First-principles data

Compound  Symmetry  Theory  Correction by diffusion Monte Carlo to the cohesive energy [eV per atom]
Li4AsN3  Ibca, orthorhombic  diffusion Monte Carlo on cohesion (with LDA's fixed nodes, against r²SCAN)  0.09
Cs2KLi2I5  Pnma, orthorhombic  diffusion Monte Carlo on cohesion (with LDA's fixed nodes, against r²SCAN)  0.11